compound	symmetry	case	theory	remark	result	experiment
Ir₆MnW	P6̄m2, No. 187	-	PET-OMat-S (machine-learned potential)	not the ground state	volume 14.4 Å³ per atom	-
silver lanthanum double tungstate (LaAgW₂O₈)	P1̄, No. 2	-	r2SCAN shifted to the HSE06 gap	-	refractive index at long wavelengths 2.15; electronic permittivity 4.63; refractive index at 589 nm 2.22; birefringence at long wavelengths 0.216; birefringence at 589 nm 0.253; Abbe number 21	-
CeFr₂I₆Li	Fm3̄m, No. 225	-	r2SCAN+U	-	calculated least direct gap 2.08 eV; calculated band gap with spin-orbit coupling 2.01 eV	-
1T-zirconium(IV) telluride	P3̄m1, No. 164	-	LDA	-	density of states within about 0.2 eV of the Fermi level 0.344 states/eV per atom; mean Fermi velocity 5.645 10⁵ m/s	-
C₆H₅NO₄S	P2₁/c, No. 14	-	r2SCAN+rVV10	-	hole mass (along a) 1.2 m_e; hole mass (along b) 2.5 m_e	-
ThCr2Si2-type As₂BaZn₂	-	-	r2SCAN + SOC	The undoped crystal's own electrons and holes change the coefficient by 10 μV/K or more up to 10¹⁹ per cm³ at 300 K, up to 10²⁰ at 600 K and up to 10²⁰ at 900 K, and the second set's often at heavier doping and lower temperature too. Those values, of which some even have their sign reversed, hang on the overlap, and on giving electrons and holes the same relaxation time. r2SCAN can close a real gap. HSE06 gives these bands a gap of 0.27 eV	undoped Seebeck coefficient (300 K) -16 μV/K; undoped Seebeck coefficient (600 K) -31 μV/K; undoped Seebeck coefficient (900 K) -36 μV/K	-
AuKTe	Pmma, No. 51	-	r2SCAN+rVV10	-	electrons per atom (filled shells, Te 5p) 4.8; band centre from the valence band top (filled shells, Te 5p) -2.32 eV	-
Bi₃O₁₆V₄Y	C222, No. 21	hole transport	r2SCAN + SOC	-	highest power factor over relaxation time (300 K) 12 ×10¹⁰ W/(m K² s); highest power factor over relaxation time (600 K) 20 ×10¹⁰ W/(m K² s); highest power factor over relaxation time (900 K) 25 ×10¹⁰ W/(m K² s)	-
SbSc₈Te₃	Pm, No. 6	121Sb Mössbauer parameters	r²SCAN	-	mean isomer shift against InSb 2.02 mm/s	-
Br₄GdH₂Pr	P6̄m2, No. 187	-	r2SCAN+rVV10	-	volume 23.6 Å³ per atom	-
divanadium pentoxide (V₂O₅)	Cc, No. 9	-	r²SCAN	-	gap slope with pressure -6.8 meV/GPa; calculated gap slope with log volume 0.14 eV; calculated least direct gap slope with log volume 0.64 eV; hydrostatic bulk modulus 19.8 GPa	V2O5 (Pmmn): bulk modulus 50 GPa
N₂ScZr	R3̄m, No. 166	-	r²SCAN	-	resistivity times mean free path along worst axis 10.8 ×10⁻¹⁶ Ω m²	-